According to r²SCAN+SOC, electrons in Mg2Ir5B2As [P4/mbm] (remark: The undoped crystal's own electrons and holes change the coefficient by 10 μV/K or more up to 10²¹ per cm³ at 300 K, up to 10²¹ at 600 K and up to 10²¹ at 900 K, and the second set's often at heavier doping and lower temperature too. Those values hang on the overlap, and on giving electrons and holes the same relaxation time. r2SCAN can close a real gap) has a highest power factor over relaxation time (300 K) of 0.37 ×10¹⁰ W/(m K² s), a highest power factor over relaxation time (600 K) of 0.74 ×10¹⁰ W/(m K² s) and a highest power factor over relaxation time (900 K) of 0.76 ×10¹⁰ W/(m K² s).
According to HSE, a Ca substitutional on Rh in tetragonal Ti2Rh [I4/mmm] (doped with 20% calcium) has a density of states within about 0.4 eV of the Fermi level of 0.441 states/eV per atom.
At the B3LYP+SOC level, a Mo substitutional on W in orthorhombic Zr3WN6 [Cmc2_1] (1 of 4 replaced) shows a theoretical widest gap near the Fermi level of 3.085 eV and a theoretical gap between filled and empty levels of 3.085 eV.
At the GGA-PBEsol level, the (001) surface of Ta2V2C3 [C2/m] (14.9 Å film) shows a density of states within about 0.2 eV of the Fermi level of 0.546 states/eV per atom.
According to r²SCAN, cubic Fe2Al3Si [Fd-3m] has a states at the Fermi level of 0.32 per eV per atom.
According to GGA-PBEsol, B1 CaO (ε_[110] = +3%, uniaxial) has a theoretical band gap of 3.5 eV. In experiments on unstrained CaO (Fm-3m), the band gap is 6.9 eV (direct, from optical data).
At the r²SCAN+SOC level, NdCuW2O8 [P-1] (remark: The undoped crystal's own electrons and holes change the coefficient by 10 μV/K or more up to 10¹⁸ per cm³ at 900 K, and the second set's often at heavier doping and lower temperature too. Those values hang on the gap, and on giving electrons and holes the same relaxation time. r2SCAN usually makes a gap too narrow. In the DFT code and without spin-orbit coupling, HSE06 gives these bands a gap of 2.52 eV) shows a undoped Seebeck coefficient (900 K) of -552 μV/K.
According to r²SCAN, rhombohedral Ti3MoC4 [R-3m] has a volume of 10 Å³ per atom.
At the r²SCAN level, triclinic Ca2CrN3 [P-1] (600 K) shows a lattice thermal conductivity of 3.2 W/(m K), an isotopically pure lattice thermal conductivity of 3.2 W/(m K), a lattice thermal conductivity in 100 nm grains of 2.7 W/(m K), a lattice thermal diffusivity of 1.1 mm²/s, an isochoric heat capacity of 2.80 MJ/(m³ K) and a heat capacity weighted anharmonic linewidth percent of frequency of 3.9.
At the r²SCAN+U level, tetragonal NiPdUO6 [P4_2nm] shows an energy of formation of -1.9 eV per atom.
At the r²SCAN level, CrNiAs2 [Pnnm] shows a net moment of 0.0 μB per atom.
At the r²SCAN level, tetragonal Cr2Ni9Rh [P4/mmm] shows a magnetisation of 1.08 T and a spin polarisation at Fermi level of 2 %.
At the r²SCAN+rVV10 level, I4/mcm TiSb2(110) on Fm-3m MgO(100) (remark: this method failed a lab check: work of separation) shows a work of separation of 0.372 J/m².
According to r²SCAN+SOC, monoclinic Ba3SrPb2S8 [C2] has a theoretical band gap of 1.9 eV.
At the r²SCAN level, tetragonal Ti2NbNi [P4/mmm] (remark: elastically unstable) shows an elastic constant (C11) of 165 GPa, an elastic constant (C12) of 184 GPa, an elastic constant (C13) of 126 GPa, an elastic constant (C33) of 162 GPa, an elastic constant (C44) of 55.9 GPa and an elastic constant (C66) of 50.6 GPa.
At the r²SCAN level, tetragonal V2CuAl [P4/mmm] shows a states at the Fermi level per eV per atom of its element (V 3d) of 0.65, a states at the Fermi level per eV per atom of its element (Cu 3d) of 0.096 and a states at the Fermi level per eV per atom of its element (Al 3p) of 0.17.
According to r²SCAN+D4, O substituting for N (site 3 of 5) in Ga5AlN5As [Cm] (1 in 15) has a substitution energy of -0.9 eV.
At the LAK level, a neutral Ge antisite on the Si site (site 5 of 7) in monoclinic GeSi7C7Sn [Cm] (48 atoms per supercell) shows a density of states within about 0.4 eV of the Fermi level of 0.072 states/eV per atom.
At the r²SCAN level, rhombohedral NaMn2Cr3S8 [R3m] shows a volume of 19 Å³ per atom.
According to GGA-PBEsol, FrLuO2 [P63/mmc] has a bulk modulus of 92 GPa.
At the r²SCAN+rVV10 level, monoclinic GdNbSiN4 [P2_1/c] shows a density of 6.62 g/cm³, an energy above competing phases of 147 meV/atom and a cohesive energy of 6.36 eV/atom.
According to r²SCAN+rVV10, triclinic C17H11NO [P-1] has an elastic constant (C45) of -3.7 GPa, an elastic constant (C46) of 1.6 GPa and an elastic constant (C56) of -2.0 GPa.
According to r²SCAN, rhombohedral Sc4Ag2GaAl [R-3m] has a plasma frequency of 3.13 eV, a rms Fermi velocity of 3.65 ×10⁵ m/s and a resistivity times mean free path of 19.1 ×10⁻¹⁶ Ω m².
At the r²SCAN+U level, BaNi4O8 [R-3m] shows a mean linear thermal expansion (1000 K) of 7.9 ppm/K and a mean linear thermal expansion (1300 K) of 8.0 ppm/K.
According to r²SCAN+rVV10, tetragonal Ga4GeSb2Te [I-42m] has an energy above hull of 5 meV/atom, a cohesive energy of 3.25 eV/atom, a density of 5.49 g/cm³ and a formation energy with spin-orbit coupling of -0.208 eV/atom.
According to HSE, Mg5ScS6 [C2/m] has a sizes of the largest moments within atomic spheres (Sc) of 0.60 μB.
According to r²SCAN, hexagonal Zr6ZnAs2 [P-62m] has a field gradient Vzz (Zn) of -3.53 ×10²¹ V/m², a field gradient's asymmetry (Zn) of 0.00, a quadrupole coupling size (Zn) of 10.4 MHz, a highest NQR line (Zn) of 3.13 MHz, a field gradient Vzz (As) of 1.91 ×10²¹ V/m² and a field gradient's asymmetry (As) of 0.00.
At the r²SCAN+rVV10 level, Mg2Sc2Te5 [C2/c] shows a net moment of 0.0 μB per atom.
According to HSE06+SOC, hole carriers in trigonal Ca2MgO3 [P-3m1] has a Seebeck coefficient at 900 K (doping 1e+18 per cm³) of 789 μV/K, a Seebeck coefficient at 900 K (doping 1e+19 per cm³) of 591 μV/K, a Seebeck coefficient at 900 K (doping 1e+20 per cm³) of 395 μV/K and a Seebeck coefficient at 900 K (doping 1e+21 per cm³) of 214 μV/K.
According to r²SCAN shifted to the HSE06 gap, monoclinic LiCuSnS3 [P2_1/m] has a theoretical onset above band gap of 0.04 eV, an onset of direct absorption at 10 per μm of 2.28 eV, a direct absorption at 589 nm of 8.0 per μm and an efficiency of an ideal solar cell 0.5 μm thick by direct absorption of 29.0 %.
According to r²SCAN+rVV10, tetragonal Tl3BeCl5 [I4/mcm] has a mean electron mass of 0.70 electron masses.
At the r²SCAN+rVV10 level, amorphous 39ZrO2-61TeO2 (mol%) (remark: a learned potential made the glass) shows a Cahill-Pohl minimum thermal conductivity at 300 K of 0.66 W/(m K), a Cahill-Pohl minimum thermal conductivity at high temperature of 0.70 W/(m K), a longitudinal speed of sound of 3.66 km/s and a transverse speed of sound of 2.04 km/s.